Simulation summary

K4BeP2 (R-3m) by HSE => lattice thermal conductivity along the most conductive direction at 300 K from the Boltzmann transport equation with HSE06 1.32 W/(m·K)
Ba2PbS3 (No. 164), P3m1 order with 33% unlike pairs by HSE => a-axis lattice constant 4.434 angstrom, unit-cell parameter c 10.81 angstrom, mass density 5.215 g/cm^3, mean distance to the closest neighbouring atom 3.112 angstrom
CuFe2Rh5 (No. 139) by r²SCAN => on-site magnetic moment m_Fe 3.37 Bohr magnetons, on-site magnetic moment m_Cu 0.19 Bohr magnetons
Ir3O12Sr5 (No. 189) by r²SCAN => K0 124 GPa
BaCuFSe (No. 129), valence-band holes by r2SCAN + spin-orbit coupling => thermoelectric power at 600 K and a carrier density of 1e+18 cm⁻³ 672 μV/K, thermoelectric power at 600 K and a carrier density of 1e+19 cm⁻³ 474 μV/K, thermoelectric power at 600 K and a carrier density of 1e+20 cm⁻³ 280 μV/K, thermoelectric power at 600 K and a carrier density of 1e+21 cm⁻³ 104 μV/K
TaCoP (Pnma), (100) surface, ending in Co over P and, on the other side, ending in Ta over Ta by r²SCAN => mean surface energy γ 2.51 J/m², azimuthally averaged mean surface stress (tensile > 0) 2.9 N/m
V3Ni (Pm-3n), Sb substituting for Ni, 12.5% Sb by r²SCAN => a-axis lattice constant 4.675 angstrom, average distance from the dopant site to its 12 nearest neighbors 2.683 angstrom, change in cell volume per atom 2.551 %
wurtzite GaN, boron–iron defect pair (B_Ga–Fe_Ga) by r²SCAN => E_bind ((B_Ga-Fe_Ga)^{+} formed from B_Ga^{+} + Fe_Ga^{0}, energy released on pairing) 0.54 eV, E_bind ((B_Ga-Fe_Ga)^{0} formed from B_Ga^{0} + Fe_Ga^{0}, energy released on pairing) 0.04 eV, E_bind ((B_Ga-Fe_Ga)^{-} formed from B_Ga^{0} + Fe_Ga^{-}, energy released on pairing) 0.20 eV
ilmenite-type MnO3Sn, double counting: following, bands: pbesol, kelvin: 600 by PBEsol+DMFT at 600 K with no U on the anions, paramagnetic => paramagnetic DMFT band gap 1.28 eV, largest long-time local moment (z component, paramagnetic DMFT) 4.81 Bohr magnetons, maximum instantaneous local moment along a single axis (DMFT) 4.83 Bohr magnetons
BaN2Zr (No. 129), nitrogen monovacancy (V_N), site 2c at 0.25 0.25 0.68 by r2SCAN with HSE06 band edges (remark: further charges may be stable) => ZPL position for hole capture by a center of charge +1 1.18 eV, lattice relaxation energy for hole capture by the +1 charge state 0.28 eV, ⟨ħω⟩ (h⁺ capture, initial q = +1) 51 meV, lower-bound Huang-Rhys factor for capture of a hole by the defect with charge +1 5.5, classical hole capture barrier (q = +1) 0.72 eV, Eem (radiative h⁺ capture, initial charge +1) 0.90 eV
ZnInGaTeSe3 (P1) by r2SCAN+rVV10 => volume per atom 27.1 A^3/atom
Br12PtSc7 (No. 148) by r2SCAN+rVV10 => formation enthalpy -1.76 eV per atom